First-principles data

crystal  space group  method  remark  result
tetragonal Lu$_{2}$Ba$_{3}$O$_{5}$Te  P4/mmm  r²SCAN  -  average net Bader charge per Ba atom 1.49 e; average net Bader charge per Lu atom 2.10 e; average net Bader charge per O atom -1.45 e; average net Bader charge per Te atom -1.40 e
Ca2NBr  R-3m  r²SCAN  -  rms atomic displacement of calcium per Cartesian direction at 298 K 0.085 Å; rms atomic displacement of nitrogen per Cartesian direction at 298 K 0.087 Å; rms atomic displacement of bromine per Cartesian direction at 298 K 0.098 Å
CrRu2Sn  Fm-3m  r²SCAN  not the ground state  average DOS within approximately ±0.4 eV of the Fermi level 0.327 states/eV per atom; degree of spin polarisation around E$_{F}$ 76.70 %; highest spin moment of any atom 2.576 μB; orbital moment of the most magnetic element -0.004 μB
cubic Ni$_{4}$PtHf  F$\bar{4}$3m  SCAN+rVV10  doubtful: it includes the strain energy of another functional's geometry  formation energy per atom -0.55 eV per atom
tetragonal Fe$_{5}$W  P4/mmm  r²SCAN  -  modulus of rigidity (G) 69.4 GPa; Young's modulus 186 GPa; Poisson's ratio σ 0.34; density 10.5 g/cm3; bulk modulus under hydrostatic loading 194 GPa; universal anisotropy index A^U 1.1
tetragonal Pt$_{5}$NiTi  P4/mmm  HSE  -  total magnetic moment per atom 0.40 μB/atom
Nb2Se3  P21/m  r2SCAN+rVV10  -  formation energy per atom -1.02 eV per atom
CaCu2O4  I41/a  r²SCAN  -  ⟨ħω_LO⟩ 49 meV
CdPdF6  R-3  r²SCAN  -  hole effective mass in the ab plane 4.7 m_0; hole effective mass along [001] 3.1 m_0
Sr9Tl4H  I4/m  r²SCAN  -  cell volume per atom 36.2 Å^3/atom
orthorhombic InP$_{4}$N$_{7}$  Pmn2$_{1}$  r2SCAN + SOC  -  SOC-induced valence-band spin splitting 2 meV; spin splitting Δ$_{CB}$ 0.00 meV
tetragonal RhCoBeO$_{4}$  P4$_{1}$22  r²SCAN  -  formation energy per atom -1.55 eV per atom
tetragonal VLaSrO$_{4}$  I4mm  r2SCAN+U and HSE06  -  largest longitudinal component of the piezoelectric stress tensor in any direction 0.46 C/m2; maximum longitudinal piezoelectric strain constant 3.0 pC/N; maximum shear piezoelectric response d$_{shear}$ 7.4 pC/N; absolute hydrostatic piezoelectric constant d$_{h}$ 0.7 pC/N; maximum longitudinal piezoelectric voltage coefficient g$_{33}$* 13.3 mV m/N; largest squared thickness coupling factor 0.4 %
C12H16B2Mg  P21/c  r2SCAN+rVV10  -  formation energy per atom -0.09 eV per atom
ZrO$_{2}$ with a CrRu overlayer  -  r²SCAN  a learned potential made the glass; this method failed a lab check: effective work function on HfO₂  metal gate effective work function 4.26 eV
tetragonal Pd$_{9}$Zr$_{2}$Y  P4/mmm  r²SCAN  -  average Bader volume per Y atom 13.1 Å^3; average Bader volume per Zr atom 12.5 Å^3; average Bader volume per Pd atom 17.5 Å^3